{"formula": "BiCa2IrO8", "sg": "Cmmm, No. 65", "xc": "r2SCAN with spin–orbit coupling", "remark": "The undoped crystal's own electrons and holes change the coefficient by 10 μV/K or more up to 10¹⁹ per cm³ at 600 K and up to 10²⁰ at 900 K, and the second set's often at heavier doping and lower temperature too. Those values hang on the gap, and on giving electrons and holes the same relaxation time. r2SCAN usually makes a gap too narrow. HSE06 gives these bands a gap of 1.25 eV", "intrinsic Seebeck coefficient at 300 K with DOS scattering [μV K⁻¹]": 343, "intrinsic Seebeck coefficient at 600 K with DOS scattering [μV K⁻¹]": 354, "intrinsic Seebeck coefficient at 900 K with DOS scattering [μV K⁻¹]": 271}